Q: What does r2SCAN give for Cs₂YPuO₆ in Fm3̄m?
A: The distance to the convex hull is 55 meV/atom, the atomisation energy per atom is 5.22 eV per atom, the mass density is 6.96 g cm⁻³ and the formation energy E_f calculated with spin–orbit coupling (SOC) is -2.702 eV per atom.

Task: estimate the r2SCAN result for NeY3Ni19B10 in C2/m (no spin).
Answer: formation energy -0.29 eV per atom

Task: estimate the PBEsol result for CuV₂O₆ in P1̄ (-0.5% uniaxial strain along [001]).
Answer: net magnetization 0.11 μB per atom

Q: What does r2SCAN+rVV10 give for OsCl4F2 in P-1?
A: The minimum osmium–fluorine bond distance d_min is 1.87 Å and the minimum osmium–chlorine bond distance d_min is 2.26 Å.

Q: What does r2SCAN give for D03 FeCo₃?
A: The pressure coefficient of the highest-frequency mode is 2.2 cm-1/GPa, the Grüneisen parameter of the highest-frequency mode is 1.71, the minimum phonon Gruneisen parameter with a low-frequency cutoff of 50 cm-1 is 1.69 and the incompressibility is 201 GPa.

Q: What does r2SCAN give for DyAl₂ in Fd3̄m?
A: The phonon energy at 50% accumulation of the 77 K electrical resistivity is 14 meV.

Task: estimate the r2SCAN result for TaBiO₅ in P4/n.
Answer: lowest ω_opt(Γ) (< 0 if imaginary) 34.07 cm⁻¹

Task: estimate the r2SCAN result for CsAsP2O8 in P-3.
Answer: VB1–VB2 splitting 0.00 eV

Task: estimate the r2SCAN+rVV10 result for an Y (0001) coating on Ta₂C (011̄2).
Answer: interfacial work of separation 3.25 J/m^2, work of adhesion Wad (at most 2γ_metal) 2.42 J/m^2, Young contact angle θY 0 degrees and separation between the metal and substrate slabs 2.00 Å

Task: estimate the r2SCAN result for Y2Pd in Pnma.
Answer: stiffness coefficient c11 85.7 GPa, stiffness coefficient c12 45.9 GPa, stiffness coefficient c13 51.1 GPa, stiffness coefficient c22 92.3 GPa, stiffness coefficient c23 52.5 GPa and stiffness coefficient c33 102 GPa

Q: What does r2SCAN give for BiFeO₄ in Cmmm?
A: The average iron spin moment with its induced spin polarisation included is 4.81 Bohr magnetons.

Task: estimate the r2SCAN shifted to the HSE06 gap result for CsAtO3 in R3m.
Answer: direct absorption edge (α = 1 μm⁻¹) 3.24 eV, theoretical E_onset − Eg 0.01 eV, direct absorption edge (α = 10 μm⁻¹) 3.80 eV, direct absorption coefficient at 589 nm 0.00 per μm and η_max of an ideal 0.5 μm thick solar cell (direct transitions only) 2.6 %

Q: What does r2SCAN+rVV10 give for Tl2CeAcSe4 in P2/m?
A: The minimum cerium–selenium bond distance d_min is 3.00 Å, the minimum actinium–selenium bond distance d_min is 3.09 Å and the minimum thallium–selenium bond distance d_min is 3.30 Å.

Q: What does r2SCAN give for V₂NiGe in P2₁/m?
A: The magnitude of e²qQ/h at the Ge site is 28.7 MHz and the frequency of the uppermost Ge NQR line is 4.75 MHz.

Q: What does r2SCAN give for GeGa₂O₄ in Ama2 (-1% biaxial strain in the (010) plane)?
A: The cell volume per atom is 14.5 Å³/atom.

Q: What does r2SCAN+rVV10 give for CaEuI₄ in P2/m?
A: The layer exfoliation energy is 10.1 meV/Å^2, the energy per atom required to isolate a layer from the bulk is 61 meV/atom, the single-layer ionisation potential is 4.23 eV and the single-layer electron affinity is 2.98 eV.

Q: What does r2SCAN with HSE06 band edges give for a hydrogen dopant on an oxygen site (H_O) in monoclinic HfO₂ (site 4e at 0.43 0.17 0.66)?
A: The ZPL position for hole capture by a center of charge 0 is 5.03 eV, the Franck–Condon shift for hole capture at charge 0 is 0.89 eV, the mean phonon energy ħω for hole capture at q = 0 is 64 meV, the lower-bound Huang-Rhys factor for capture of a hole by the defect with charge 0 is 13.9, the classical activation energy for non-radiative capture of a hole by the defect with charge 0 is 4.83 eV and the emission peak energy for radiative hole capture in charge state 0 is 4.14 eV.

Q: What does r2SCAN give for Y₂TaNi₉ in P4/mmm?
A: The mean imaginary dielectric constant ε₂ due to interband transitions at wavelengths of 800 to 2500 nm is 20.

Task: estimate the r2SCAN + SOC result for electrons in BaSn2O3 in C2/c.
Answer: S (900 K, doping 1e+18 cm⁻³) -672 μV/K, S (900 K, doping 1e+19 cm⁻³) -477 μV/K, S (900 K, doping 1e+20 cm⁻³) -278 μV/K and S (900 K, doping 1e+21 cm⁻³) -85 μV/K

Task: estimate the r2SCAN+rVV10 with HSE06 band edges result for a fluorine dopant on a selenium site (F_Se) in ordered AgInTe₀.₅Se₁.₅ in C2 (site 4c at 0.25 0.27 0.74, in the growth that favours it most).
Answer: formation energy with the Fermi level at midgap 1.12 eV

Q: What does vdW-DF3-opt2 give for NaCl-type InSb (at 1 GPa)?
A: The bulk modulus K is 55 GPa.
Measurements on InSb (zincblende, F-43m) at ambient pressure find a bulk modulus of 47 GPa.

Q: What does r2SCAN+U give for SrFe₃O(PO₄)₃ in P2₁/m?
A: The formation energy is -2.40 eV per atom.

Task: estimate the HSE06 + SOC result for CB electrons in ordered BeGe₀.₅Si₀.₅N₂ in I4̄.
Answer: maximum power factor per unit relaxation time (PF/τ) for Seebeck magnitudes ≥ 100 μV/K at 300 K 6.5 ×10¹⁰ W/(m K² s)

Task: estimate the r2SCAN result for Y5IrAu2 in Pbam.
Answer: real part ε1 of the complex permittivity for 633 nm light -2.5 and absorptive part ε2 of the complex permittivity for 633 nm light 15